{"formula": "AuH3SI3", "sg": "Pc, No. 7", "xc": "r2SCAN+rVV10", "V/N [Å3/atom]": 24.7}
{"formula": "SrMnO2Br", "sg": "Cmcm, No. 63", "xc": "r2SCAN+U", "Mn quadrupolar coupling magnitude [MHz]": 85.0, "highest NQR transition frequency for Mn [MHz]": 25.4, "principal component of the electric field gradient at the oxygen site [×10²¹ V/m²]": -3.42, "O quadrupolar asymmetry parameter η_Q": 0.39, "O quadrupolar coupling magnitude [MHz]": 2.12, "highest NQR transition frequency for O [MHz]": 0.618}
{"formula": "Ca2Rh4SnSb3", "sg": "P-4m2, No. 115", "xc": "r2SCAN meta-GGA", "imaginary part of the dielectric constant due to interband transitions at 0.5 eV": 65, "imaginary part of the dielectric constant due to interband transitions at 0.75 eV": 51, "imaginary part of the dielectric constant due to interband transitions at 1 eV": 37, "imaginary part of the dielectric constant due to interband transitions at 1.25 eV": 24, "imaginary part of the dielectric constant due to interband transitions at 1.5 eV": 19, "imaginary part of the dielectric constant due to interband transitions at 2 eV": 10}
{"formula": "Zn2PtO4", "sg": "Imma, No. 74", "xc": "r2SCAN meta-GGA", "calculated smallest same-k valence-to-conduction gap with SOC [eV]": 1.48}
{"formula": "In4GeSb2Te", "sg": "I-42m", "xc": "r2SCAN+rVV10", "Ge quadrupolar coupling magnitude [MHz]": 4.91, "highest NQR transition frequency for Ge [MHz]": 0.819, "principal component of the electric field gradient at the antimony site [×10²¹ V/m²]": 1.38, "Sb quadrupolar asymmetry parameter η_Q": 0.00, "Sb quadrupolar coupling magnitude [MHz]": 18.1, "highest NQR transition frequency for Sb [MHz]": 5.42}
{"formula": "CaCu2As2", "sg": "P-3m1", "case": "(11-20) surface, 8.0 Å film", "xc": "HSE06 hybrid DFT", "calculated band gap [eV]": 0.00}
{"formula": "La2Ni4IrGe3", "sg": "P-4m2, No. 115", "xc": "r2SCAN meta-GGA", "saturation magnetic polarisation J_s [T]": 0.053, "spin polarisation at the Fermi level [%]": -17}
{"formula": "Na2MnV2S6", "sg": "C2/m, No. 12", "xc": "r2SCAN meta-GGA", "saturation magnetic polarisation J_s [T]": 0.39, "spin polarisation at the Fermi level [%]": 100}
{"formula": "Na3InCl6", "sg": "R3, No. 146", "case": "P = 4 GPa", "xc": "DFT-LDA", "V/N [Å3/atom]": 21.0}
{"formula": "PrOBr(001)/Ge(100) heterojunction, lattice match 3", "xc": "r2SCAN+rVV10 with HSE06 band edges", "remark": "4f levels left out", "VBM of PrOBr relative to Ge [eV]": -3.21, "CBM of PrOBr relative to Ge [eV]": 1.49}
{"formula": "CsLi2AcBi2", "sg": "P-3m1, No. 164", "xc": "r2SCAN+rVV10", "VBM-referenced center of mass of the occupied Bi 6s partial DOS [eV]": -9.87, "n(Bi 6p) per atom summed over filled states": 4.3, "VBM-referenced center of mass of the occupied Bi 6p partial DOS [eV]": -1.30}
{"formula": "PbHfO3/La0.5Y0.5ScO3 heterojunction, (001) orientation, at the in-plane lattice constant of PrScO3", "xc": "a dielectric-dependent hybrid + SOC", "remark": "this method failed a lab check: barrier for electrons", "CBM of La0.5Y0.5ScO3 relative to PbHfO3 [eV]": 2.023}
{"formula": "Fr2BeTe2", "sg": "Ibam", "xc": "r2SCAN+rVV10", "formation energy from the elements [eV atom⁻¹]": -0.94}
{"formula": "TaNiRuZn", "sg": "I-4m2, No. 119", "xc": "r2SCAN meta-GGA", "Ta 5d projected DOS at the Fermi level (states/eV per Ta atom)": 0.43, "Ni 3d projected DOS at the Fermi level (states/eV per Ni atom)": 0.27, "Ru 4d projected DOS at the Fermi level (states/eV per Ru atom)": 0.28, "Zn 3d projected DOS at the Fermi level (states/eV per Zn atom)": 0.010}
{"formula": "half-Heusler TbNiSb", "case": "absolute temperature 600 K", "xc": "r2SCAN meta-GGA", "frequency at 50% cumulative lattice thermal conductivity [cm-1]": 73, "frequency at 90% cumulative lattice thermal conductivity [cm-1]": 141}
{"formula": "Cs2PaUO6", "sg": "Fm-3m, No. 225", "xc": "r2SCAN meta-GGA", "m*_DOS (electrons) [m0]": 2.8, "conduction band effective density of states N_c at room temperature [per cm³]": 1.2e+20, "energy offset of the next same-spin conduction band [eV]": 0.00, "energy distance to the bottom of the conduction band of opposite spin [eV]": 0.18, "DOS effective mass m*_DOS (holes) [m0]": 32, "effective density of states at the valence band edge at room temperature [per cm³]": 4.5e+21}
{"formula": "LuCuCd", "sg": "P63/mmc, No. 194", "xc": "HISS", "remark": "without LO-TO splitting", "highest phonon wavenumber at q = 0 (without LO–TO splitting) [cm-1]": 173}
{"formula": "Al3SbP2", "sg": "Cc", "xc": "HSE06 hybrid DFT", "calculated minimum vertical gap between the valence and conduction bands [eV]": 1.79, "calculated band gap with SOC [eV]": 1.71}
{"formula": "ScTe2", "sg": "P-3m1, No. 164", "case": "(0001) face", "xc": "r2SCAN+rVV10", "surface energy [J/m^2]": 0.20}
{"formula": "Ba2Ni2ClF7", "sg": "P21/m", "case": "at 300 K", "xc": "r2SCAN+U", "cubic anharmonic force as a percentage of the harmonic force at classical thermal displacements": 22, "100 × τ_4ph⁻¹/τ_total⁻¹ for heat-carrying modes": 15, "Wigner coherence term as a percentage of total κ_L": 25}
{"formula": "LiLaBi2", "sg": "P4/nmm, No. 129", "xc": "r2SCAN+rVV10", "remark": "metallic, and in good metals electrons carry most of the heat", "B/G ratio": 1.74, "longitudinal sound velocity v_L [km s⁻¹]": 3.11, "transverse wave speed c_T [km s⁻¹]": 1.78, "Debye velocity [km s⁻¹]": 1.97, "θ_Debye [K]": 193, "glass limit of κ_lat [W m⁻¹ K⁻¹]": 0.40}
{"formula": "CaGaAlSe4", "sg": "P4/nbm", "xc": "r2SCAN+rVV10", "band gap pressure coefficient [meV/GPa]": -13.0, "calculated derivative of the band gap with respect to ln V [eV]": 0.51, "calculated dE_g^dir/d ln V [eV]": 0.77, "bulk modulus B [GPa]": 38.8}
{"formula": "HgBe3S2Se2", "sg": "Pmm2, No. 25", "xc": "DFT (PBEsol)", "remark": "without LO-TO splitting", "highest phonon wavenumber at q = 0 (without LO–TO splitting) [cm-1]": 594}
{"formula": "YScN2", "sg": "R-3m, No. 166", "case": "absolute temperature 300 K", "xc": "r2SCAN meta-GGA", "frequency at 50% cumulative lattice thermal conductivity for 100 nm grains [cm-1]": 160, "frequency at 90% cumulative lattice thermal conductivity for 100 nm grains [cm-1]": 372}